SnV₃ (Pm3̄n); DFT (r2SCAN); unit cell volume (8 atoms) 127.0 Å³; volume per atom 15.87 Å³
Mg₃Cd₄Se₂Te₅ (R3m); DFT (r2SCAN); unit cell volume (hexagonal axes, 42 atoms) 1368 Å³
CrPbSe₂ (Cmcm); DFT (r2SCAN); unit cell volume (Z = 4) 420.8 Å³
RuAl (ruthenium aluminide) (P4₂/mmc); AM05; unit cell volume (8 atoms) 111.3 Å³
SnPN3 (Amm2); MACE-MPA-0 (machine-learned potential); unit cell volume 141.6 Å³; number of atoms in the cell 10
CsCl-type IrAl; DFT-PBEsol; unit cell volume (2 atoms) 26.71 Å³
Ba3Co4Pt4 (Cmcm); DFT-PBE; unit cell volume (Z = 4) 968.0 Å³
LaTiNO2 (I212121); AM05; unit cell volume (20 atoms) 242.6 Å³
NbZrTi2Si8 (Amm2); DFT-PBEsol; unit cell volume (Z = 2) 352.3 Å³
TiTaCu2 (P-6m2); DFT-PBEsol; unit cell volume (Z = 1) 57.92 Å³
Ni₃CoScAs₄ (R3m); r2SCAN+rVV10; unit cell volume (hexagonal axes, Z = 21) 2835 Å³
W4CoP (P4/mcc); MACE-MPA-0 (machine-learned potential); unit cell volume (12 atoms) 164.7 Å³